First-principles data

KMnCl3 (Pm-3m) by r2SCAN+U+rVV10 → D_calc 2.68 g/cc, energy relative to competing phases 28 meV per atom; vs experiment: KMnCl3 (tetragonal perovskite): density = 2.67 g/cm³ (flotation in toluene)
La2ScIn (P4/mmm, No. 123) by r²SCAN → D_calc 6.16 g/cc, energy relative to competing phases 66 meV per atom, E_coh per atom 3.89 eV per atom, electronic density of states at the Fermi level N(EF) 0.93 per eV per atom
SiAs (P63/mmc) by r2SCAN+rVV10 → D_calc 3.76 g/cc, energy relative to competing phases 15 meV per atom, E_coh per atom 4.04 eV per atom; vs experiment: SiAs (C2/m): density = 3.76 g/cm³
Zr2Bi (I4/mmm, No. 139) by r²SCAN → D_calc 9.08 g/cc, energy relative to competing phases -18 meV per atom, E_coh per atom 4.97 eV per atom, electronic density of states at the Fermi level N(EF) 0.64 per eV per atom